r²SCAN run on marcasite-type ruthenium diarsenide (Pnnm), 600 K finished: cutoff frequency for 50% of the phonon heat transport in 100 nm grains = 140 1/cm, cutoff frequency for 90% of the phonon heat transport in 100 nm grains = 216 1/cm